{"formula": "InN", "sg": "P63/mmc", "xc": "AM05", "volume of the conventional unit cell (Z = 2) [Å³]": 52.64, "volume per atom [Å³]": 13.16}